Simulation summary

[PBE0-1/3] Cd3ZnTe4 (Amm2), -3% uniaxial strain along [100]: lowest Γ-point phonon frequency excluding acoustic modes (imaginary reported as negative) = 30.99 1/cm
[r²SCAN+rVV10] Te2Y5 (C2/c): mean atomic volume = 30.7 Å³ per atom
[r²SCAN+rVV10] zirconium molybdate(001) surface (C2/m), O-terminated, with Mo beneath: outward relaxation of surface O atoms relative to the slab center = -0.03 Å
[r²SCAN+rVV10] thallium bismuth selenide(100) surface (Fd-3m): surface energy σ = 0.33 J/m²